Simulation summary

GGA-PBEsol predicts that MgCrH6 [No. 148] has a cell volume V (hexagonal axes, 24 atoms) of 146.7 Å³.
r²SCAN gives Li2ZnSiSe4 [No. 82] a cell volume V of 363.7 Å³, a number of atoms in the cell of 16 and a volume per atom of 22.73 Å³.
MS2 predicts that Cd2SeS [No. 186] has a unit cell volume of 216.1 Å³ and a number of formula units Z of 2.
BLYP predicts that colquiriite-type LiSrAlF6 has a unit-cell volume of 243.0 Å³ and a number of formula units Z of 2.
r²SCAN gives Sc2HfTaOs4 [No. 123] a unit cell volume of 131.0 Å³, a number of atoms in the cell of 8 and a volume per atom of 16.38 Å³.
r2SCAN+rVV10 gives NaYCl4 [No. 143] a conventional cell volume (Z = 3) of 391.3 Å³.
r²SCAN gives Mg2Ga [No. 190] a volume of the unit cell of 354.4 Å³ and a number of atoms in the cell of 18.
GGA-PBEsol gives CrMoCN [No. 8] a conventional cell volume (Z = 2) of 75.66 Å³.
r²SCAN predicts that InB3P2Sb2 [No. 156] has a cell volume V of 145.1 Å³, a number of formula units Z of 1 and a volume per atom of 18.14 Å³.
GGA-PBEsol gives zinc-blende CdTe [F-43m] a conventional cell volume of 274.9 Å³ and a number of formula units Z of 4.
HSE06+D3 predicts that Li2PtBr6 [No. 162] has a unit cell volume of 218.6 Å³ and a number of atoms in the cell of 9.
GGA-PBEsol gives NiAuSn8 [No. 21] a volume of the conventional unit cell of 498.1 Å³ and a number of formula units Z of 2.
GGA-PBE gives Ga [No. 64] a conventional cell volume of 164.3 Å³ and a number of atoms in the cell of 8.
r²SCAN predicts that Li2MgHf2N4 [No. 156] has a unit cell volume of 99.72 Å³ and a number of formula units Z of 1.
r²SCAN predicts that orthorhombic YAlO3 has a volume of the conventional unit cell of 203.5 Å³ and a number of formula units Z of 4.
OFR2 predicts that Nb2FeB2 [No. 127] has a unit cell volume (10 atoms) of 112.2 Å³ and a volume per atom of 11.22 Å³.
TM gives RaSrPd2O6 [No. 156] a unit cell volume of 147.3 Å³ and a number of atoms in the cell of 10.
r2SCAN-L predicts that RhPb2 [No. 225] has a volume of the unit cell (12 atoms) of 296.5 Å³.
MACE-MPA-0 (machine-learned potential) gives VMo3N4 [P-3m1] a cell volume of 77.81 Å³, a number of atoms in the cell of 8 and a volume per atom of 9.726 Å³.
PET-OMat-S (machine-learned potential) predicts that La2Ni2SnSiC2 [P4mm] has a cell volume of 142.0 Å³ and a number of formula units Z of 1.
r2SCAN+rVV10 gives Hg2SeS [No. 115] a unit cell volume of 109.0 Å³ and a number of formula units Z of 1.
DFT-LDA predicts that Ge3Te4 [No. 166] has a cell volume (hexagonal axes, 21 atoms) of 554.5 Å³.
r2SCAN+U gives ZnMn12Al7Si11O44(AsO4) [No. 1] a cell volume (80 atoms) of 796.0 Å³ and a volume per atom of 9.950 Å³.
r2SCAN+U gives TlFeO(CO3) [No. 61] a unit cell volume of 775.0 Å³ and a number of atoms in the cell of 56.